Computed values

Ti4PdIn5 in P4/mmm | DFT (r2SCAN) | volume 19 Å³ per atom
KAlO2 (potassium metaaluminate) in Pbca, no. 61, under biaxial strain of -0.8% in the (001) plane | DFT-LDA | energy relative to the unstrained cell 0.535 meV/atom | mean in-plane stress, positive in tension -0.834 GPa
Ta3Rh5 in Cmmm, no. 65, under biaxial strain of +1.2% in the (010) plane | DFT (PBEsol) | volume 15 Å³ per atom
RaMnS2 in Cmcm | r2SCAN+rVV10 | distance to the next valence band of its spin 0.00 eV
VMnAl2 in F-43m, no. 216 | DFT (r2SCAN) (remark: may be wrong, to judge by measurements) | Curie temperature 2200 K | mean field temperature 3240 K | Curie Weiss temperature -4330 K | magnon bandwidth 930 meV
Li2NiCr(PO4)2 in P2_1/m, no. 11 | r2SCAN+U | nearest neighbours (P–O) 1.52 Å | nearest neighbours (Ni–O) 2.02 Å | nearest neighbours (Cr–O) 2.03 Å | nearest neighbours (Li–O) 2.09 Å
RbLiSiF6 in P312 | DFT (r2SCAN) | formation energy -3.4 eV per atom
delafossite AgScO2 in R-3m, Mn on Sc's site | r2SCAN with HSE06 band edges | transition level above valence band (+1/0) 1.75 eV | transition level below conduction band (+1/0) 1.77 eV | transition level above valence band (0/-1) 2.41 eV | transition level below conduction band (0/-1) 1.10 eV
F-43m boron phosphide (110) covered by P4/mmm NbIr(100) | r2SCAN+rVV10 | shortest distance across 2.01 Å | interface dipole -0.88 eV
NpCCl in C2/m, no. 12 | r2SCAN+rVV10 | sizes of spin moments (with spin-orbit coupling, Np) 2.94 μB
Si0.625Ge0.3125Sn0.0625/Si0.875Ge0.125 on Si(110) | HSE06 with spin–orbit coupling | electron barrier from the first layer into the second 0.095 eV | hole barrier from the first layer into the second 0.434 eV | computed first layer's gap 0.487 eV | computed second layer's gap 1.016 eV
elemental silicon-III, P = 6 GPa | SG4 | lowest optical phonon at the zone centre (negative if imaginary) 109.3 cm⁻¹
Ba2FeAs2O6 in C2/m, no. 12, evaluated at temperature T = 300 K | r2SCAN+U | median speed (heat carriers along the best direction) 2.0 km/s | median lifetime (heat carriers along the best direction) 4.6 ps
Li2InNiF8 in Cmmm | rev-vdW-DF2 | volume 11 Å³ per atom
Fe3Ir4 in I4/mmm, no. 139 | DFT (r2SCAN) | largest atomic moment 3.16 μB | magnetisation 0.00 T | size of the spin polarisation at Fermi level 0.00 % | lead of parallel spins over the best other order -213 meV per magnetic atom
Hf3ZrFe4 in P4/mmm, +2.25% shear strain between [110] and [001] | DFT (r2SCAN) | mean distance to the nearest neighbour 2.674 Å | shortest distance from Zr to its first shell of neighbours 2.693 Å | longest distance from Zr to its first shell of neighbours 2.758 Å